First-principles data

We ran r²SCAN on BaCuO₂ (barium cuprate) (Cmcm, no. 63) and found that its maximum phonon wavenumber is 548 1/cm, its frequency of the uppermost LO branch as q → 0 is 537 1/cm, its average phonon wavenumber is 252 1/cm, its Debye temperature from the mean lattice vibrational frequency is 484 K, its max. phononic bandgap width is 0 1/cm and its zero-point energy (ZPE) is 46.9 meV/atom.